MACE-MPA-0 (machine-learned potential) run on Pb2TiSnO6 (P4/mmm) finished: unit cell volume = 132.4 Å³, number of formula units Z = 1
PET-MAD-S 1.6 (machine-learned potential) run on Ge5C (P2_1) finished: unit cell volume (Z = 2) = 207.6 Å³
SevenNet-l3i5 (machine-learned potential) run on Cs3O4F (I4/mmm) finished: unit cell volume (Z = 2) = 417.2 Å³
r²SCAN run on RuP2O7 (P-1) finished: unit cell volume (20 atoms) = 251.6 Å³, volume per atom = 12.58 Å³
OFR2 run on Li5Mg (P-62m) finished: unit cell volume = 119.1 Å³, number of formula units Z = 1, volume per atom = 19.84 Å³
GGA-PBEsol run on GaCdCuSe3 (Cm) finished: unit cell volume = 282.4 Å³, number of formula units Z = 2, volume per atom = 23.54 Å³
GGA-PBEsol run on AlGaTlSb3 (Imm2) finished: unit cell volume (Z = 2) = 376.1 Å³
PET-OMAD-S+D3(BJ) (machine-learned potential) run on Cd6S4TeSe (C2) finished: unit cell volume (Z = 2) = 494.1 Å³
r²SCAN run on AlMnHf (Imma) finished: unit cell volume (Z = 4) = 200.2 Å³
r²SCAN run on VCuLi2O4 (Pmn2_1) finished: unit cell volume = 172.5 Å³, number of atoms in the cell = 16, volume per atom = 10.78 Å³
r²SCAN run on In2N (P6_3mc) finished: unit cell volume (Z = 2) = 103.8 Å³
RPBE run on SnZn2Hg (F-43m) finished: unit cell volume (16 atoms) = 344.4 Å³
GGA-PBE run on Au (Fm-3m) finished: unit cell volume (4 atoms) = 72.76 Å³
GGA-PBEsol run on B1 MgSe finished: unit cell volume (Z = 4) = 161.7 Å³, volume per atom = 20.21 Å³
r²SCAN run on La2H5 (I4_1/amd) finished: unit cell volume = 354.2 Å³, number of formula units Z = 4, volume per atom = 12.65 Å³
r²SCAN run on ReF4 (Cmce) finished: unit cell volume (20 atoms) = 259.6 Å³, volume per atom = 12.98 Å³
r²SCAN run on WRu2Zn (P4/mmm) finished: unit cell volume = 56.48 Å³, number of formula units Z = 1, volume per atom = 14.12 Å³
r²SCAN run on Co8MnTi2Hf (R3m) finished: unit cell volume (hexagonal axes, Z = 3) = 455.4 Å³, volume per atom = 12.65 Å³
rVV10 run on TlTeH (P-1) finished: unit cell volume (Z = 2) = 178.8 Å³
r²SCAN run on Zr2CuN3 (R-3m) finished: unit cell volume (hexagonal axes, Z = 3) = 238.0 Å³
r²SCAN+rVV10 run on Ag2HgSnTe2Se2 (Fmm2) finished: unit cell volume = 973.8 Å³, number of atoms in the cell = 32
HSE06 run on BiNa3S4 (I-42m) finished: unit cell volume = 478.9 Å³, number of formula units Z = 2
SOGGA run on Hg4Cd2STe5 (P3m1) finished: unit cell volume = 389.1 Å³, number of formula units Z = 1
optB86b-vdW run on Ta2Cu (I4/mcm) finished: unit cell volume = 190.3 Å³, number of formula units Z = 4